According to r2SCAN+U, Nb2VO5 [P2_1, #4] has a unit cell volume of 370.9 Å³, a number of atoms in the cell of 32 and a volume per atom of 11.59 Å³.
According to PET-OMat-S (machine-learned potential), Al2In2AsSb3 [C2, #5] has a unit cell volume of 501.0 Å³ and a number of formula units Z of 2.
According to r2SCAN+rVV10, gold trifluoride [P6_122, #178] has a unit cell volume of 356.2 Å³ and a number of formula units Z of 6.
At the r²SCAN level, SrScZrN3 [P2_1/m, #11] shows a unit cell volume (72 atoms) of 969.8 Å³.
At the DFT-LDA level, Al5GaPAs2Sb3 [Pm, #6] shows a unit cell volume of 296.6 Å³ and a number of atoms in the cell of 12.
At the r²SCAN level, CaMgSn [P4/nmm, #129] shows a unit cell volume of 164.8 Å³ and a number of formula units Z of 2.
At the WC level, Pb3Sn [C2/m, #12] shows a unit cell volume of 236.7 Å³, a number of formula units Z of 2 and a volume per atom of 29.58 Å³.
According to r²SCAN, Nb2VSb [P42/mmc] has a unit cell volume of 139.8 Å³ and a number of atoms in the cell of 8.
At the r²SCAN level, Pr2Ni17 [P6_3/mmc, #194] shows a unit cell volume (Z = 2) of 480.7 Å³ and a volume per atom of 12.65 Å³.
According to r2SCAN+U, MnTeO3 [Pnma] has a unit cell volume (Z = 4) of 262.8 Å³.
According to HSE, HgSnAs2 [I-42d, #122] has a unit cell volume of 455.1 Å³ and a number of atoms in the cell of 16.
At the PET-OMAD-S+D3(BJ) (machine-learned potential) level, Li5NBr2 [Immm, #71] shows a unit cell volume of 252.2 Å³ and a number of formula units Z of 2.
At the r²SCAN level, VMoRh [P4/nmm, #129] shows a unit cell volume of 86.10 Å³ and a number of atoms in the cell of 6.
According to r2SCAN+rVV10, Sc2TiSnO6 [P2_1/m, #11] has a unit cell volume (Z = 2) of 269.6 Å³.
At the r²SCAN level, YbNi2Ge2 [I4/mmm] shows a unit cell volume (Z = 2) of 159.1 Å³.
According to r²SCAN, AgInI2 [I4/mcm, #140] has a unit cell volume (Z = 4) of 542.6 Å³ and a volume per atom of 33.91 Å³.